Computed values

| compound | symmetry | system | functional | remark | result |
|---|---|---|---|---|---|
| Ca3Ge2P4 | P21/c | C on P's site, site 4e at 0.04 0.69 0.22 | DFT-HSE06 | further charges may be stable | charge-state transition level (+/0) referenced to the VBM 0.10 eV; charge-state transition level (+/0) under the CBM 1.27 eV; charge-state transition level (0/-) referenced to the VBM 0.14 eV; charge-state transition level (0/-) under the CBM 1.23 eV |
| Ca2 N3 Nb1 | No. 64 | - | DFT-r2SCAN | - | mean Bader effective charge Q$_B$ of Ca 1.50 e; mean Bader effective charge Q$_B$ of Nb 2.20 e; mean Bader effective charge Q$_B$ of N -1.73 e |
| Ag1 K1 Np1 S3 | No. 63 | - | DFT-r2SCAN | - | mean onsite force constant of the potassium atoms 21 N/m; mean onsite force constant of the silver atoms 83 N/m; mean onsite force constant of the neptunium atoms 185 N/m; mean onsite force constant of the sulfur atoms 99 N/m |
| Bi2 O7 Si2 | No. 12 | under 12 GPa pressure | r²SCAN+D3(BJ) | without LO-TO splitting | highest Γ-point phonon frequency 1013 1/cm |